DFT results

According to LDA, IrGe2 in Pnnm has a volume of 16.6 Å³/atom. According to r2SCAN, K3Ag2PbF9 in P-3m1 has a sizes of spin moments (with spin-orbit coupling, Ag) of 0.21 μB.